Computed values

r2SCAN meta-GGA gives BiMgO2F (P21/m) a field gradient Vzz (Bi) of -61.9 ×10²¹ V/m², a field gradient's asymmetry (Bi) of 0.02, a quadrupole coupling size (Bi) of 632 MHz, a highest NQR line (Bi) of 105 MHz, a field gradient Vzz (Mg) of 0.88 ×10²¹ V/m² and a field gradient's asymmetry (Mg) of 0.57.

r2SCAN meta-GGA predicts that BaAgScS3 (Pnma) has a field gradient Vzz (Sc) of -2.13 ×10²¹ V/m², a field gradient's asymmetry (Sc) of 0.67, a quadrupole coupling size (Sc) of 11.3 MHz and a highest NQR line (Sc) of 2.31 MHz.

r2SCAN meta-GGA gives Sc2Au2Zn15 (R-3m) a field gradient Vzz (Sc) of -0.63 ×10²¹ V/m², a field gradient's asymmetry (Sc) of 0.00, a quadrupole coupling size (Sc) of 3.35 MHz and a highest NQR line (Sc) of 0.717 MHz.

r2SCAN meta-GGA predicts that MgZr2Co2 (P4/mbm) has a field gradient Vzz (Mg) of 2.03 ×10²¹ V/m², a field gradient's asymmetry (Mg) of 0.00, a quadrupole coupling size (Mg) of 9.78 MHz, a highest NQR line (Mg) of 2.93 MHz, a field gradient Vzz (Zr) of 5.17 ×10²¹ V/m² and a field gradient's asymmetry (Zr) of 0.34.

r2SCAN meta-GGA predicts that AgAu3Ga2 (C2/c) has a field gradient Vzz (Ag) of -4.25 ×10²¹ V/m², a field gradient's asymmetry (Ag) of 0.23, a field gradient Vzz (Ga) of -6.30 ×10²¹ V/m², a field gradient's asymmetry (Ga) of 0.51, a quadrupole coupling size (Ga) of 26.0 MHz and a highest NQR line (Ga) of 13.6 MHz.

r2SCAN meta-GGA gives Ba2Pd6InSb (R-3m) a field gradient Vzz (Sb) of 9.02 ×10²¹ V/m², a field gradient's asymmetry (Sb) of 0.00, a quadrupole coupling size (Sb) of 118 MHz and a highest NQR line (Sb) of 35.5 MHz.

r2SCAN meta-GGA predicts that Ti2NbPtN (P4/mmm) has a field gradient Vzz (Ti) of -7.44 ×10²¹ V/m², a field gradient's asymmetry (Ti) of 0.35, a quadrupole coupling size (Ti) of 44.4 MHz, a highest NQR line (Ti) of 9.41 MHz, a field gradient Vzz (Nb) of -12.5 ×10²¹ V/m² and a field gradient's asymmetry (Nb) of 0.00.

r2SCAN meta-GGA gives Y2Ni3CuGa4 (P-4m2) a field gradient Vzz (Y) of 3.50 ×10²¹ V/m², a field gradient's asymmetry (Y) of 0.20, a field gradient Vzz (Cu) of 1.95 ×10²¹ V/m², a field gradient's asymmetry (Cu) of 0.00, a quadrupole coupling size (Cu) of 10.4 MHz and a highest NQR line (Cu) of 5.18 MHz.

r2SCAN meta-GGA gives La2Ru2Zn2C (C2/m) a field gradient Vzz (C) of -2.87 ×10²¹ V/m² and a field gradient's asymmetry (C) of 0.33.

r2SCAN meta-GGA predicts that Ca4InGa2 (R-3m) has a field gradient Vzz (In) of -0.44 ×10²¹ V/m², a field gradient's asymmetry (In) of 0.00, a quadrupole coupling size (In) of 8.13 MHz, a highest NQR line (In) of 1.36 MHz, a field gradient Vzz (Ga) of -0.24 ×10²¹ V/m² and a field gradient's asymmetry (Ga) of 0.00.

r2SCAN meta-GGA predicts that K4ThMo4O16 (I41/a) has a field gradient Vzz (K) of 2.29 ×10²¹ V/m², a field gradient's asymmetry (K) of 0.58, a quadrupole coupling size (K) of 3.34 MHz, a highest NQR line (K) of 1.76 MHz, a field gradient Vzz (Th) of -26.4 ×10²¹ V/m² and a field gradient's asymmetry (Th) of 0.00.

r²SCAN+rVV10 predicts that LaYO2Br2 (P4mm) has a field gradient Vzz (O) of -1.36 ×10²¹ V/m², a field gradient's asymmetry (O) of 0.30, a quadrupole coupling size (O) of 0.840 MHz and a highest NQR line (O) of 0.248 MHz.

r2SCAN meta-GGA predicts that Zr3RhPt2Al3 (P-62m) has a field gradient Vzz (Al) of 0.05 ×10²¹ V/m².

r2SCAN meta-GGA predicts that Pd12CuGa3 (P4/mmm) has a field gradient Vzz (Cu) of 0.81 ×10²¹ V/m², a field gradient's asymmetry (Cu) of 0.00, a quadrupole coupling size (Cu) of 4.30 MHz and a highest NQR line (Cu) of 2.15 MHz.

r²SCAN+rVV10 predicts that CsSeCN (Pnma) has a field gradient Vzz (Cs) of -3.22 ×10²¹ V/m², a field gradient's asymmetry (Cs) of 0.06, a quadrupole coupling size (Cs) of 0.267 MHz, a highest NQR line (Cs) of 0.057 MHz, a field gradient Vzz (C) of -3.43 ×10²¹ V/m² and a field gradient's asymmetry (C) of 0.02.

r2SCAN meta-GGA predicts that Gd2YMg3RhIr2 (Amm2) has a field gradient Vzz (Gd) of 6.57 ×10²¹ V/m², a field gradient's asymmetry (Gd) of 0.64, a quadrupole coupling size (Gd) of 202 MHz, a highest NQR line (Gd) of 108 MHz, a field gradient Vzz (Y) of 3.56 ×10²¹ V/m² and a field gradient's asymmetry (Y) of 0.60.